First-principles data

Calculations on ordered GeTe$_{0.25}$Se$_{0.75}$ (P3m1) with r²SCAN+D4 yield a volume per atom of 25 Å³/atom.
With r²SCAN+rVV10, we obtain for sodium hexabromorhenate (R$\bar{3}$) a maximum on-site magnetic moment of 1.99 Bohr magnetons, a saturation magnetisation μ_0M_s of 0.00 T and an energy change from FM to the most stable non-FM ordering of -9 meV per magnetic atom.